First-principles data

[GGA-PBEsol] Mo3Pt (Pm-3m, no. 221): cell volume V (4 atoms) = 60.28 Å³
[GGA-PBEsol] Ba2SnGeO6 (P4/mmm, no. 123): unit cell volume = 130.0 Å³, number of formula units Z = 1, volume per atom = 13.00 Å³
[r2SCAN+D3(BJ)] NaAs4N3O6 (P6/mmm, no. 191): cell volume = 214.4 Å³, number of atoms in the cell = 14
[r²SCAN] MnHg (P4/mmm, no. 123): volume of the conventional unit cell = 36.52 Å³, number of formula units Z = 1
[GGA-PBEsol] Cr2RhAu5 (I4/mmm): unit cell volume (Z = 2) = 253.0 Å³
[PET-OMat-S (machine-learned potential)] MgCdIr2Rh2Al2 (P-4m2): volume of the unit cell = 118.3 Å³, number of formula units Z = 1
[r2SCAN+rVV10] Pd5Tl2Se2 (P4/mmm, no. 123): unit cell volume = 174.2 Å³, number of formula units Z = 1
[r²SCAN] ZrTaAl (P63/mmc, no. 194): unit-cell volume (6 atoms) = 111.6 Å³
[MACE-MPA-0 (machine-learned potential)] ScAgPdIn (F-43m, no. 216): unit-cell volume = 302.4 Å³, number of atoms in the cell = 16
[DFT-LDA] LiMgAs (F-43m): unit cell volume (12 atoms) = 225.1 Å³, volume per atom = 18.76 Å³
[r2SCAN+SOC] CdY3N (Pmmm, no. 47): unit cell volume = 113.6 Å³, number of formula units Z = 1
[PET-OMAD-S (machine-learned potential)] Ca7MgSi4 (P-43m, no. 215): volume of the conventional unit cell (Z = 1) = 342.9 Å³
[MEAM (force field)] Ni3Cu7 (C2/m, no. 12): conventional cell volume (20 atoms) = 230.6 Å³
[GGA-PBE] CdZnSe2 (P-4m2, no. 115): conventional cell volume = 106.2 Å³, number of formula units Z = 1
[r2SCAN+rVV10] NaMn2SbTe (P3m1, no. 156): unit cell volume = 132.2 Å³, number of atoms in the cell = 5, volume per atom = 26.45 Å³
[r²SCAN] Sc4SeS4 (C2/m): conventional cell volume = 365.8 Å³, number of formula units Z = 2, volume per atom = 20.32 Å³
[GGA-PBE] Ta3Nb5N8 (Imm2, no. 44): unit-cell volume (32 atoms) = 343.5 Å³
[HSE] TmBiO3 (R-3): cell volume (hexagonal axes) = 451.2 Å³, number of formula units Z = 6
[r2SCANh] SrMg2P2 (P-3m1): unit-cell volume (5 atoms) = 115.8 Å³
[GGA-PBEsol] InGaSe3 (P63/mmc, no. 194): unit-cell volume = 245.3 Å³, number of atoms in the cell = 10, volume per atom = 24.53 Å³
[SevenNet-0 (machine-learned potential)] ZrHfSe4 (P4/mmm, no. 123): unit cell volume = 141.6 Å³, number of formula units Z = 1
[MACE-MPA-0 (machine-learned potential)] BiP (P-6m2, no. 187): cell volume V (2 atoms) = 50.39 Å³, volume per atom = 25.19 Å³
[r²SCAN] TaVN2 (P4/mmm, no. 123) (remark: doubtful): cell volume V (Z = 1) = 40.37 Å³
[PBE+D3(BJ)] 1T-TaSe2 (P-3m1): conventional cell volume (3 atoms) = 62.76 Å³
[PET-OMat-S (machine-learned potential)] BaSr2Au6 (P6/mmm, no. 191): unit-cell volume = 247.5 Å³, number of atoms in the cell = 9
[HSE] SnHgTeSe (Cm): cell volume = 532.2 Å³, number of formula units Z = 4
[r²SCAN] GaP (Cmc21, no. 36): unit cell volume = 161.9 Å³, number of atoms in the cell = 8, volume per atom = 20.24 Å³
[HSE] KYGe2O6 (C2/c, no. 15): unit-cell volume = 578.4 Å³, number of atoms in the cell = 40
[r²SCAN] Nb6AsSeS6 (Pm, no. 6): conventional cell volume = 281.4 Å³, number of atoms in the cell = 14
[r²SCAN] PdZnIn (Cmcm): unit cell volume = 207.4 Å³, number of atoms in the cell = 12
[HSE] Cu2Al (P-3m1, no. 164): volume of the unit cell = 76.19 Å³, number of atoms in the cell = 6, volume per atom = 12.70 Å³
[r2SCAN+rVV10] ε-Bi2O3: unit cell volume = 346.2 Å³, number of atoms in the cell = 20